Simulation summary

Calculations on tetragonal MnCoRh4Ga2 (P4/mmm) with r2SCAN meta-GGA yield a mean atomic volume of 13.4 Å³ per atom.

With r2SCAN meta-GGA, we obtain for tetragonal Sr2MgZn4Si3 (P-4m2) a G of 48.5 GPa, a modulus of elasticity in tension of 116 GPa, a transverse contraction ratio of 0.20, a crystallographic density D_x of 4.59 g/cm^3, a bulk modulus under hydrostatic loading of 64.7 GPa and an A^U of 0.03.

With HSE06 hybrid DFT, we obtain for ZrBr2 (P-1) a computed minimum direct band gap of 1.11 eV.

Calculations on tetragonal CaPbSe2 (P4/mmm) with r²SCAN+rVV10 yield an effective mass of holes in the a–b plane of 0.14 m_e and a hole eff. mass (c direction) of 0.17 m_e.

Calculations on cubic Li4Be3(PO4)3Br (P-43n) with r2SCAN meta-GGA yield a frequency of the most intense IR-active phonon of 1034 1/cm, an integrated IR intensity (strongest peak) of 5071 km/mol, a total integrated IR intensity of 15731 km/mol and a highest LO frequency of the IR-active modes of 1153 1/cm.

With r²SCAN with HSE06 band edges, we obtain for interstitial O in Na14Cd2O9 (P-3) a number of unpaired electrons per defect of charge +1 of 1, a number of unpaired electrons per defect of charge 0 of 0.00 and a number of unpaired electrons per defect of charge -1 of 1.

Calculations on Sr2Au5Ga3 (P-4m2) with r2SCAN meta-GGA yield a computed band gap E_g of 0.00 eV.

With HSE06 hybrid DFT, we obtain for a substitutional Al impurity at the Zr site in orthorhombic ZrP2O7 (zirconium(IV) pyrophosphate) (Pnnm) (remark: further charges may be stable; The perfect crystal gains by a distortion that a defect or a carrier set off in another calculation, so it is probably unstable at 0 K, and these numbers are for the undistorted form) a (0/-) defect level above the top of the valence band of 0.89 eV and a (0/-) defect level below the bottom of the conduction band of 5.18 eV.